Task: estimate the r2SCAN+rVV10 result for the 121Sb Mössbauer spectrum of Ba5RhSb2 (Pbam).
Answer: isomer shift against InSb (Sb) 1.18 mm/s, quadrupole coupling (Sb) -2.14 mm/s, field gradient Vzz (Sb) 4.89 ×10²¹ V/m² and field gradient's asymmetry (Sb) 0.09

Q: What does DFT-r2SCAN give for 121Sb Mössbauer spectroscopy of RhGeSbO6 (P-31c)?
A: The isomer shift against InSb (Sb) is 7.61 mm/s, the quadrupole coupling (Sb) is -2.76 mm/s, the field gradient Vzz (Sb) is 6.29 ×10²¹ V/m² and the field gradient's asymmetry (Sb) is 0.00.

Task: estimate the r2SCAN+rVV10 result for the 121Sb Mössbauer spectrum of C8H24Cl2S2Sb2Sn (P21/c).
Answer: isomer shift against InSb (Sb) 3.07 mm/s, quadrupole coupling (Sb) -5.77 mm/s, field gradient Vzz (Sb) 13.2 ×10²¹ V/m² and field gradient's asymmetry (Sb) 0.22

Task: estimate the DFT-r2SCAN result for the 121Sb Mössbauer spectrum of Sr3Al2SbO9 (P-3m1).
Answer: isomer shift against InSb (Sb) 9.22 mm/s, quadrupole coupling (Sb) 0.27 mm/s, field gradient Vzz (Sb) -0.62 ×10²¹ V/m² and field gradient's asymmetry (Sb) 0.00